Computed values

crystal	space group	functional	mean interband ε2 from 800 to 2500 nm
La2PdSi	Amm2	DFT (r2SCAN)	38
Y2AuZn16	R3m	DFT (r2SCAN)	51
Hf5Nb	P-62m	DFT (r2SCAN)	34
tetragonal HfTaSn	I4/mmm, #139	DFT (r2SCAN)	34
trigonal TaNbInC	P-3m1, #164	DFT (r2SCAN)	26
Cu2NbGe	P4/mmm	DFT (r2SCAN)	18
Sc8P3S4	C2/m	DFT (r2SCAN)	26
VRh4Zn2Ga	P4/mmm	DFT (r2SCAN)	27
tetragonal Pd4PtSb2	P4/mmm, #123	DFT (r2SCAN)	25
tetragonal CaB2C	P42/mbc, #135	DFT (r2SCAN)	18
orthorhombic Ni3IrGe2	Pmc21, #26	DFT (r2SCAN)	42
rhombohedral Ta7W	R-3m, #166	DFT (r2SCAN)	12